Calculated properties

formula, symmetry, case, theory, E_surf [J/m²]
orthorhombic As2La4O3S6, Iba2, "(110) face, S-terminated, with As, S and La beneath", r²SCAN, 0.49